Compound  Space group  Functional  Result
RbCrH2O  Ama2  DFT-r2SCAN  cell volume V (Z = 4) 301.2 Å³
tetragonal Ag2AlSn  P4/mmm, #123  r2SCAN+SOC  unit-cell volume 76.07 Å³; number of formula units Z 1; volume per atom 19.02 Å³